Computed values

Q: What does r²SCAN+rVV10 give for Ba4SbIBr2 [P2/m]?
A: The cell volume per atom is 39 Å^3/atom.

Task: estimate the r²SCAN shifted to the HSE06 gap result for GaZnCsF6 [Imma].
Answer: n(0) 1.47, electronic part of the relative permittivity (ε_el) 2.16, index of refraction at 589 nm 1.48, zero-frequency electronic birefringence Δn(0) 0.004, birefringence at 589 nm 0.004 and Abbe number 95

Task: estimate the HSE06 hybrid DFT result for chalcostibite CuSbS2 (4.5 GPa).
Answer: calculated VBM–CBM gap 1.7 eV
Experimentally, CuSbS2 (Pnma) has an optical gap of 1.5 eV (surface oxidised to antimony oxide, optical measurements).

Q: What does r2SCAN meta-GGA give for Zn3Au2Sr3 [Cmcm]?
A: The 4d-projected local density of states at the Fermi level per eV per strontium atom is 0.76, the 5d-projected local density of states at the Fermi level per eV per gold atom is 0.055 and the 3d-projected local density of states at the Fermi level per eV per zinc atom is 0.005.

Task: estimate the HISS result for NiV5Nb6 [Immm].
Answer: cell volume per atom 15 Å^3/atom

Q: What does r2SCAN meta-GGA give for Rb2Li2PbO4 [C2/m]?
A: The conduction-band effective mass along b is 0.43 mₑ, the electron effective mass along a direction 4° from [100] is 0.47 mₑ and the electron m* at 4° relative to the a–b plane normal is 0.62 mₑ.

Q: What does HSE06 hybrid DFT give for In2Mg3O6 [R3m]?
A: The calculated direct band gap is 3.159 eV.

Q: What does HSE06 hybrid DFT give for GdAt2Cl [C2/m]?
A: The calculated minimum vertical gap between the valence and conduction bands is 3.34 eV and the calculated SOC-corrected band gap is 2.57 eV.

Q: What does r²SCAN+U give for FeLi3Na2O4 [Pnnm] (at 300 kelvin)?
A: The grain-interior phonon thermal conductivity parallel to a at 100 nm grain size is 2.1 W/m-K, the intragranular κ_lat along the b axis (grain size 100 nm) is 1.9 W/m-K and the grain-interior phonon thermal conductivity parallel to c at 100 nm grain size is 2.3 W/m-K.

Q: What does r2SCAN meta-GGA give for a neutral vacancy on the Sr sublattice (VSr) in AuMg2Sr [Cmcm] (in the strontium-rich limit)?
A: The E_form is 2.3 eV.

Q: What does r²SCAN+rVV10 with HSE06 band edges give for δ-NbN(100) on top of CuGaO2(01-12) (remark: this method failed a lab check: a barrier's change between two metals on one substrate)?
A: The n-type Schottky barrier height is 0.62 eV and the p-type Schottky barrier height is 1.82 eV.

Task: estimate the r2SCAN meta-GGA result for a dilute Sn solute in IrO2 [P42/mnm] (remark: it replaces Ir; with a chemical potential of -0.65 eV for the replaced atom).
Answer: solution energy relative to the elemental solute -2.75 eV

Task: estimate the r2SCAN meta-GGA result for RbOH·H2O [Cmc21].
Answer: bulk modulus K 25 GPa

Q: What does r²SCAN+rVV10 give for CeLa2Cs2Se6 [C2/m]?
A: The Cs-site V_zz is -9.43 ×10²¹ V/m², the EFG asymmetry parameter η at the Cs site is 0.12, the abs(C_Q) for Cs is 0.783 MHz, the frequency of the uppermost Cs NQR line is 0.167 MHz, the La-site V_zz is 5.74 ×10²¹ V/m² and the EFG asymmetry parameter η at the La site is 0.02.

Task: estimate the r2SCAN meta-GGA result for Zn2Si2AsP3 [C2].
Answer: constant-volume specific heat (Cv, 298 K) 0.478 J/(g K)

Task: estimate the r2SCAN meta-GGA result for La2In3Al2 [C2/m].
Answer: unscreened Drude ħω_p 3.54 eV, lowest unscreened intraband plasma energy over electric-field directions 2.43 eV, energy of the lowest plasmon mode 12.11 eV, plasmonic quality factor −ε_1/ε_2 at 633 nm 0.05, fraction of incident sunlight absorbed by an opaque specimen 39 % and luminous transmittance of a 10 nm thick film 17 %

Task: estimate the HSE06 hybrid DFT result for a (110) slab of Zr6C3O2 [C2/m] (9.4 Å thick film).
Answer: vacuum work function 3.2 eV

Task: estimate the r2SCAN meta-GGA result for Sn2Rh4Ni2B [I4/mmm].
Answer: modulus of elasticity in shear 84.4 GPa, elastic modulus (E) 223 GPa, Poisson ratio (ν) 0.32, ρ_calc 10.6 g/cm^3, inverse volume compressibility 209 GPa and universal anisotropic index 0.08

Q: What does HSE06 hybrid DFT give for Zn4Ni2Y [I4/mmm] (remark: without LO-TO splitting)?
A: The maximum zone-center phonon frequency (no LO-TO splitting) is 244 cm^-1.

Q: What does r2SCAN meta-GGA give for Pd2AuBi2 [P4/mbm]?
A: The hyperbolic bandwidth is 0.00 eV and the average imaginary part of the interband relative permittivity (800–2500 nm) is 51.

Q: What does r2SCAN meta-GGA give for La6In5Sn [Immm]?
A: The N(E_F) with SOC is 0.39 per eV per atom.

Task: estimate the HSE06 hybrid DFT result for HfPd5Al [P4/mmm].
Answer: calculated VBM–CBM gap 0.0 eV

Q: What does r²SCAN+rVV10 give for Tm3S4 [Cmmm] (remark: 4f levels left out)?
A: The calculated VBM–CBM gap is 0.0 eV.

Q: What does r²SCAN+rVV10 give for Ag(111) on NiSi3P4(102) (remark: this method failed a lab check: work of separation)?
A: The work of separation W_sep is 1.50 J m-2.